DFT results

BaCaMo4O8 in Amm2 / r²SCAN / longest distance from Ca to its first shell of neighbours: 2.611 Å
Ca2SnO4 in Pbam / HSE06 / longest distance from Ca to its first shell of neighbours: 2.786 Å